At the SCAN level, LaYSbC2 (I4mm) (on the lattice of LaYSbO2) shows a theoretical energy gap of 0.0 eV.
According to r2SCAN+rVV10, hexagonal Ti (10-10)/orthorhombic BaSiO3 (001) (remark: this method failed a lab check: work of separation) has a work of interfacial separation of 1.89 J/m².
At the BEEF-vdW level, Sc2RuNi (P4/mmm) shows a density of states N(E) averaged over approximately EF ± 0.2 eV of 0.393 states/eV per atom and a mean magnitude of the group velocity on the Fermi surface of 4.163 10⁵ m/s.
According to DFT-r2SCAN, Sr24MnNbW6N32 (P1) (gap: own, wavelength: 589, thickness: 500) has a theoretical blueshift of the optical absorption onset from the electronic band gap of 0.52 eV, a theoretical Kane energy at the minimum direct band gap of 0.00 eV, a 589 nm refractive index of 2.48 and a Δn at 589 nm of 0.102.